DFT results

Task: estimate the r²SCAN result for Nb2InB (P63/mmc).
Answer: average volume of niobium atoms by Bader partitioning 15.0 Å^3, average volume of indium atoms by Bader partitioning 23.9 Å^3 and average volume of boron atoms by Bader partitioning 12.2 Å^3

Task: estimate the r2SCAN+rVV10 result for TlGdSiSe4 (P21).
Answer: average volume of thallium atoms by Bader partitioning 31.0 Å^3, average volume of gadolinium atoms by Bader partitioning 17.7 Å^3, average volume of silicon atoms by Bader partitioning 7.7 Å^3 and average volume of selenium atoms by Bader partitioning 33.7 Å^3

Task: estimate the r2SCAN+rVV10 result for Pt2AuBi8 (C2/m).
Answer: average volume of platinum atoms by Bader partitioning 22.8 Å^3, average volume of gold atoms by Bader partitioning 22.6 Å^3 and average volume of bismuth atoms by Bader partitioning 29.5 Å^3

Q: What does r2SCAN+rVV10 give for Ag2BeSnSe4 (I-42m)?
A: The average volume of silver atoms by Bader partitioning is 22.9 Å^3, the average volume of beryllium atoms by Bader partitioning is 2.5 Å^3, the average volume of tin atoms by Bader partitioning is 21.3 Å^3 and the average volume of selenium atoms by Bader partitioning is 30.8 Å^3.

Q: What does r²SCAN give for ScHfNi2Sn2 (P3m1)?
A: The average volume of scandium atoms by Bader partitioning is 11.3 Å^3, the average volume of hafnium atoms by Bader partitioning is 15.1 Å^3, the average volume of nickel atoms by Bader partitioning is 17.1 Å^3 and the average volume of tin atoms by Bader partitioning is 24.1 Å^3.

Task: estimate the r2SCAN+rVV10 result for BaSrCuS3 (Cmcm).
Answer: average volume of barium atoms by Bader partitioning 26.6 Å^3, average volume of strontium atoms by Bader partitioning 18.1 Å^3, average volume of copper atoms by Bader partitioning 13.6 Å^3 and average volume of sulfur atoms by Bader partitioning 30.8 Å^3

Task: estimate the r²SCAN result for CoPtSi4 (R-3m).
Answer: average volume of cobalt atoms by Bader partitioning 13.2 Å^3, average volume of platinum atoms by Bader partitioning 23.0 Å^3 and average volume of silicon atoms by Bader partitioning 12.1 Å^3

Q: What does r2SCAN+rVV10 give for C5H5BrCuN3O2 (P21/c)?
A: The average volume of copper atoms by Bader partitioning is 13.2 Å^3, the average volume of carbon atoms by Bader partitioning is 9.0 Å^3, the average volume of oxygen atoms by Bader partitioning is 17.3 Å^3, the average volume of nitrogen atoms by Bader partitioning is 12.2 Å^3, the average volume of hydrogen atoms by Bader partitioning is 4.8 Å^3 and the average volume of bromine atoms by Bader partitioning is 32.8 Å^3.

Q: What does r²SCAN give for RhRuF6 (P312)?
A: The average volume of rhodium atoms by Bader partitioning is 12.0 Å^3, the average volume of ruthenium atoms by Bader partitioning is 11.7 Å^3 and the average volume of fluorine atoms by Bader partitioning is 11.5 Å^3.

Q: What does r²SCAN give for Mg5InGa6 (Immm)?
A: The average volume of magnesium atoms by Bader partitioning is 6.8 Å^3, the average volume of indium atoms by Bader partitioning is 25.4 Å^3 and the average volume of gallium atoms by Bader partitioning is 28.1 Å^3.

Q: What does r²SCAN give for MnPtCuZn (F-43m)?
A: The average volume of manganese atoms by Bader partitioning is 10.6 Å^3, the average volume of platinum atoms by Bader partitioning is 20.7 Å^3, the average volume of copper atoms by Bader partitioning is 12.6 Å^3 and the average volume of zinc atoms by Bader partitioning is 11.4 Å^3.

Q: What does r²SCAN give for YbPdAs (P-62m)?
A: The average volume of ytterbium atoms by Bader partitioning is 15.2 Å^3, the average volume of palladium atoms by Bader partitioning is 19.9 Å^3 and the average volume of arsenic atoms by Bader partitioning is 22.0 Å^3.

Task: estimate the r²SCAN result for MoZn5Al8 (I-4m2).
Answer: average volume of molybdenum atoms by Bader partitioning 30.0 Å^3, average volume of zinc atoms by Bader partitioning 18.4 Å^3 and average volume of aluminum atoms by Bader partitioning 13.1 Å^3

Task: estimate the r²SCAN result for Sr2CaWO6 (Pmmn).
Answer: average volume of strontium atoms by Bader partitioning 17.8 Å^3, average volume of calcium atoms by Bader partitioning 10.6 Å^3, average volume of tungsten atoms by Bader partitioning 8.4 Å^3 and average volume of oxygen atoms by Bader partitioning 14.7 Å^3

Task: estimate the r2SCAN+rVV10 result for Na2Ca2US6 (C2/m).
Answer: average volume of sodium atoms by Bader partitioning 9.4 Å^3, average volume of calcium atoms by Bader partitioning 13.2 Å^3, average volume of uranium atoms by Bader partitioning 17.2 Å^3 and average volume of sulfur atoms by Bader partitioning 33.7 Å^3

Task: estimate the r²SCAN result for Ti2Ta (P-1).
Answer: average volume of titanium atoms by Bader partitioning 15.2 Å^3 and average volume of tantalum atoms by Bader partitioning 22.5 Å^3

Task: estimate the r2SCAN+rVV10 result for Cs5Mn2S6 (C2/c).
Answer: average volume of cesium atoms by Bader partitioning 38.3 Å^3, average volume of manganese atoms by Bader partitioning 11.9 Å^3 and average volume of sulfur atoms by Bader partitioning 36.1 Å^3

Q: What does r²SCAN give for Ce2SnS5 (Pbam)?
A: The average volume of cerium atoms by Bader partitioning is 19.4 Å^3, the average volume of tin atoms by Bader partitioning is 15.1 Å^3 and the average volume of sulfur atoms by Bader partitioning is 24.8 Å^3.

Task: estimate the r²SCAN result for Nb3Al2 (P4/mbm).
Answer: average volume of niobium atoms by Bader partitioning 18.6 Å^3 and average volume of aluminum atoms by Bader partitioning 14.1 Å^3

Task: estimate the r²SCAN result for Mg3RuPd2Sn3 (P-62m).
Answer: average volume of magnesium atoms by Bader partitioning 6.2 Å^3, average volume of ruthenium atoms by Bader partitioning 22.5 Å^3, average volume of palladium atoms by Bader partitioning 27.0 Å^3 and average volume of tin atoms by Bader partitioning 24.0 Å^3

Task: estimate the r²SCAN result for Y3GeSe2 (P-3m1).
Answer: average volume of yttrium atoms by Bader partitioning 16.2 Å^3, average volume of germanium atoms by Bader partitioning 34.1 Å^3 and average volume of selenium atoms by Bader partitioning 33.0 Å^3

Task: estimate the r²SCAN result for Y2ScGaO (P4/mmm).
Answer: average volume of yttrium atoms by Bader partitioning 17.2 Å^3, average volume of scandium atoms by Bader partitioning 14.0 Å^3, average volume of gallium atoms by Bader partitioning 35.8 Å^3 and average volume of oxygen atoms by Bader partitioning 12.2 Å^3

Task: estimate the r²SCAN result for Rb3SrPb2F9 (P-3m1).
Answer: average volume of rubidium atoms by Bader partitioning 30.0 Å^3, average volume of strontium atoms by Bader partitioning 17.0 Å^3, average volume of lead atoms by Bader partitioning 21.3 Å^3 and average volume of fluorine atoms by Bader partitioning 19.2 Å^3

Q: What does r²SCAN give for Sr3Pt2Zn9 (Immm)?
A: The average volume of strontium atoms by Bader partitioning is 18.4 Å^3, the average volume of platinum atoms by Bader partitioning is 25.5 Å^3 and the average volume of zinc atoms by Bader partitioning is 18.7 Å^3.